{"compound": "GdCu6Zn2In4", "space_group": "No. 71", "method": "PBE+U", "total magnetic moment [μB per formula unit]": 0.00}
{"compound": "Fe2Al3", "space_group": "I4/mmm", "method": "GGA-PBEsol", "M_tot [μB per formula unit]": 0.22}
{"compound": "K2MnCrO4", "space_group": "No. 82", "method": "r2SCAN+U", "total magnetic moment [μB/formula unit]": 3.00}
{"compound": "Y2PdCu", "space_group": "No. 225", "method": "GGA-PBE", "magnetic moment per formula unit [μB]": 0.00}
{"compound": "NiPt2InTe2", "space_group": "No. 194", "method": "r²SCAN", "remark": "the magnetic order is undecided", "net magnetic moment [μB/formula unit]": 0.50}
{"compound": "URu2Zn", "space_group": "No. 123", "method": "r²SCAN", "magnetic moment [μB per formula unit]": 0.31}
{"compound": "NbI2Br3", "space_group": "No. 12", "method": "r2SCAN+D4", "total spin moment [μB/formula unit]": 0.00}
{"compound": "Cs2OsO3", "space_group": "P63/mmc", "method": "r2SCAN+rVV10", "M_tot [μB per formula unit]": 0.00}
{"compound": "half-Heusler yttrium platinum bismuthide", "method": "r2SCAN+rVV10", "magnetic moment [μB per formula unit]": 0.00}
{"compound": "W2TeS3", "space_group": "Pm", "method": "r2SCAN+rVV10", "net moment [μB/formula unit]": 0.00}
{"compound": "Tl2HgZnS4", "space_group": "No. 156", "method": "r2SCAN+rVV10", "magnetic moment [μB/formula unit]": 0.00}
{"compound": "WI4Br2", "space_group": "C2/m", "method": "rev-vdW-DF2", "magnetic moment per formula unit [μB]": 0.00}
{"compound": "YSF", "space_group": "P63/mmc", "method": "r²SCAN", "magnetic moment [μB/formula unit]": 0.00}
{"compound": "Co7GeSi6", "space_group": "No. 123", "method": "GGA-PBEsol", "remark": "another spin order may be lower", "total spin moment per formula unit [μB]": 3.37}
{"compound": "BaMo2As2", "space_group": "No. 8", "method": "r2SCAN+rVV10", "net magnetic moment [μB/formula unit]": 0.00}
{"compound": "PdHgTl2", "space_group": "P42/mnm", "method": "r²SCAN", "magnetic moment [μB per formula unit]": 0.00}
{"compound": "CoIr3Ni2Si3", "space_group": "No. 156", "method": "vdW-DF-C09", "remark": "another spin order may be lower", "total spin moment per formula unit [μB]": 2.62}
{"compound": "iron(II) perrhenate", "space_group": "No. 12", "method": "r2SCAN+U+rVV10", "total magnetic moment per formula unit [μ_B]": 4.00}
{"compound": "YRuAl3", "space_group": "No. 221", "method": "r²SCAN", "magnetic moment [μB/formula unit]": 0.00}
{"compound": "CuS2C2O6H6", "space_group": "No. 2", "method": "r2SCAN+D3(BJ)", "remark": "another spin order may be lower", "total spin moment [μB per formula unit]": 1.00}
{"compound": "Sr8Ir4CoPt3", "space_group": "No. 160", "method": "GGA-PBEsol", "remark": "another spin order may be lower", "total magnetic moment [μB/formula unit]": 2.12}
{"compound": "NaSr3GaAs2Te2", "space_group": "No. 14", "method": "r2SCANh", "net magnetic moment [μB/formula unit]": 0.00}
{"compound": "gallium monofluoride", "space_group": "No. 129", "method": "r²SCAN", "magnetic moment [μB per formula unit]": 0.00}
{"compound": "Rb2AsP2", "space_group": "No. 69", "method": "r²SCAN", "net magnetic moment [μB/formula unit]": 0.00}